{"formula": "SrKSb", "sg": "Pnma, #62", "xc": "r2SCANh", "total magnetization [μB per formula unit]": 0.00}